Calculations on C2H5KN3O3PS2 [P-1] with r²SCAN+rVV10 yield a volume of 13 Å³ per atom. With PET-MAD-S 1.6 (machine-learned potential), we obtain for Tl3AgH4 [Imm2] (remark: doubtful: it relaxed to a cell whose proportions differ from the given one's by over 8%) a volume of 17 Å³ per atom. With r²SCAN+U, we obtain for NiRhF₆ [P312, #149] a volume of 11 Å³ per atom. Calculations on In3SbAs2 [I-4m2] with DFT-PBEsol yield a volume of 30 Å³ per atom. With DFT (r2SCAN), we obtain for Mg₃Al₇Si₄O₂₂ [Amm2, #38] a volume of 10 Å³ per atom. Calculations on Ra2LaCu2TaO8 [P4/mmm] with r²SCAN+U yield a volume of 14 Å³ per atom. Calculations on LiScPb₂O₆ [P-31m, #162] with MACE-MPA-0 (machine-learned potential) yield a volume of 13 Å³ per atom. With r²SCAN+rVV10, we obtain for ZnGa(CN₂)N [P6₃mc, #186] a volume of 10 Å³ per atom. Calculations on Cs₂InBiI₆ [Fm-3m, #225] with DFT (r2SCAN) yield a volume of 50 Å³ per atom. With r²SCAN+rVV10, we obtain for GaRhSe3 [Pnma] a volume of 24 Å³ per atom. Calculations on SrPbPBr [Pmm2, #25] with DFT (LDA) yield a volume of 38 Å³ per atom. With SG4, we obtain for W₅Ta [P4/mmm, #123] (+1% biaxial strain in the (001) plane) a volume of 16 Å³ per atom.